Simulation summary

formula; space group; system; functional; result
SrRh2As2; P4/nmm; -; r2SCAN; "ΔE_hull 48 meV/atom; cohesive energy (E_coh) 4.53 eV per atom; DOS at the Fermi level 0.51 per eV per atom; band value of the electronic specific heat coefficient 6.00 mJ/(mol K²); density 7.84 g/cm³"
CoNi₂Ru₃(010) slab; Cm; 3.9 Å film; PBEsol+DMFT; electronic specific heat coefficient Cel/T 63.84 mJ/(mol K²)
NY₃Zn; Pm3̄m; -; r2SCAN; "ΔE_hull 54 meV/atom; cohesive energy (E_coh) 4.65 eV per atom; DOS at the Fermi level 0.47 per eV per atom; band value of the electronic specific heat coefficient 5.50 mJ/(mol K²); density 5.31 g/cm³"
GaLaNi₂Si; P4/nmm; -; r2SCAN; "ΔE_hull 13 meV/atom; cohesive energy (E_coh) 4.84 eV per atom; DOS at the Fermi level 0.78 per eV per atom; band value of the electronic specific heat coefficient 9.20 mJ/(mol K²); density 7.06 g/cm³"
Co₃PtSi₄; R3; -; r2SCAN; "frequency of the lowest Γ-point optical mode (negative values denote imaginary frequencies) 119.3 cm⁻¹; mean coefficient of linear thermal expansion at T = 300 K 10.15 10⁻⁶/K; mode-averaged Grüneisen parameter at T = 300 K 2.253; Cp(300 K) 180.40 J/(mol K); entropy at 298.15 K 196.48 J/(mol K)"
Ca4ZnGa2; R-3m; -; r2SCAN; "ΔE_hull 70 meV/atom; cohesive energy (E_coh) 2.55 eV per atom; DOS at the Fermi level 0.75 per eV per atom; band value of the electronic specific heat coefficient 12.32 mJ/(mol K²); density 3.12 g/cm³"
Al₉LaNi₃; R32; -; r2SCAN; "ΔE_hull 14 meV/atom; cohesive energy (E_coh) 4.38 eV per atom; DOS at the Fermi level 0.21 per eV per atom; band value of the electronic specific heat coefficient 6.4 mJ/(mol K²); density 4.32 g/cm³"
Au₂Zr; I4/mmm; -; PBEsol; entropy at 298.15 K 125.97 J/(mol K)
Heusler Co2TiAl; Fm-3m; -; r2SCAN; "Cv (T = 50 K) 8.0 J/(mol K); Cv (T = 100 K) 39.2 J/(mol K); Cv (T = 200 K) 75.6 J/(mol K); Cv (T = 298 K) 87.6 J/(mol K); Cv (T = 600 K) 96.4 J/(mol K); Cv (T = 1000 K) 98.4 J/(mol K)"
CaGeNb; I4/mmm; -; PBEsol+DMFT; electronic specific heat coefficient Cel/T 5.418 mJ/(mol K²)
LuNi₄Sn; F4̄3m; -; PBEsol+DMFT; electronic specific heat coefficient Cel/T 13.542 mJ/(mol K²)
Nb6InSn; Pm-3; +1% uniaxial strain along [001]; PBEsol+DMFT; electronic specific heat coefficient Cel/T 39.928 mJ/(mol K²)